DFT results

With RPBE, we obtain for the (100) surface of Ir2Sn4GeSi (P21) (slab: large) a C adsorption energy (RPBE) of 3.93 eV, a *CH3 adsorption energy ΔE from RPBE of 0.79 eV and a RPBE ΔΔE_ads (C − CH3) of 3.14 eV.